Computed values

Au4 Ca2 Ga3 Ge1 (P-4m2, no. 115) by r2SCAN -> field gradient Vzz (Ca) 0.86 ×10²¹ V/m², field gradient's asymmetry (Ca) 0.48, quadrupole coupling size (Ca) 0.848 MHz, highest NQR line (Ca) 0.177 MHz, field gradient Vzz (Ge) -5.33 ×10²¹ V/m², field gradient's asymmetry (Ge) 0.00
Al1 P1 Ru2 (P4/mmm, no. 123) by r2SCAN -> quadrupole coupling size (Al) 2.34 MHz, highest NQR line (Al) 0.702 MHz, field gradient Vzz (P) 0.19 ×10²¹ V/m², field gradient's asymmetry (P) 0.00
Ba2 Cu1 Hf1 S5 (Cmc21, no. 36) by r2SCAN+rVV10 -> states at Fermi level with spin-orbit coupling 0.36 per eV per atom
Hf3ZrN4 (P63/mmc), interstitial C by r2SCAN (remark: with one N atom pushed out of its site) -> binding energy of one added C atom -3.61 eV, volume that one added C atom takes up 10.7 Å³
C10H24Cl4CuN4S2 (P-1, no. 2) by HSE06 -> sizes of the largest moments within atomic spheres (Cu) 0.65 μB
In1 N4 Sc3 (I4/mmm, no. 139), at 3 GPa by r2SCAN -> volume 12 Å³ per atom
BaAl2In2O7 (P63/m), at 4.5 GPa by r2SCAN+rVV10 -> volume 13 Å³ per atom
TmPO4 (I41/amd), (110) surface, ending in 2 O over TmP, from the bulk band edges by HSE06 (remark: 4f levels left out) -> surface electron affinity 1.1 eV